At the r2SCAN level, Ni4GeSb (Cmcm) shows a spectral width of the hyperbolic regime of 0.00 eV and an average interband contribution to Im(ε) in the 800–2500 nm range of 48.